Calculated properties

Formula & Space group & Theory & Remark & Enthalpy of formation [eV/atom] & expt. \\
\hline
Hf3Ti6CN2 & C2/m & PBEsol & - & -0.90 & - \\
Au$_{7}$Cu$_{2}$ & P$\bar{3}$1m & HSE06 & doubtful: it includes the strain energy of another functional's geometry & -0.02 & - \\
Li$_{2}$MgZnN$_{2}$ & R3m & PET-OMat-S (machine-learned potential) & - & -0.51 & - \\
Na$_{2}$Pb$_{3}$PaSe$_{6}$ & C2/m & r2SCAN+rVV10 & - & -1.11 & - \\
ordered GaSb$_{0.875}$P$_{0.125}$ & P3m1 & PBEsol & - & -0.12 & - \\
Ir$_{2}$MoO$_{7}$ & P2$_{1}$/c & r2SCAN+rVV10 & - & -1.37 & - \\
Nb$_{2}$IrBe$_{2}$ & Immm & PBEsol & - & -0.42 & - \\
Pt$_{4}$AgZn$_{5}$ & P4/mmm & r2SCAN & - & -0.51 & - \\
L10 CoPt & P4/mmm & r2SCAN & - & -0.14 & - \\
PbSi$_{3}$ & P$\bar{4}$m2 & r2SCAN+rVV10 & - & 0.29 & - \\
inverse spinel CoFe$_{2}$O$_{4}$ & Imma & PBE0 & - & -1.73 & CoFe2O4 (Fd-3m): formation enthalpy = -1087.4 kJ/mol, or -1.61 eV/atom (298 K) \\
Ga$_{2}$AlSb$_{3}$ & Cmc2$_{1}$ & revTPSS & doubtful: it includes the strain energy of another functional's geometry & -0.09 & - \\
ScSnIO$_{6}$ & P312 & r2SCAN & doubtful: two programs disagree under PBEsol & -1.67 & - \\
Y$_{2}$AuZn & Pmma & MACE-MPA-0 (machine-learned potential) & - & -0.62 & - \\
post-perovskite CaPtO$_{3}$ & - & revPBE & - & -1.42 & - \\
Pt$_{4}$S & P$\bar{4}$2$_{1}$c & SevenNet-l3i5 (machine-learned potential) & - & 0.10 & - \\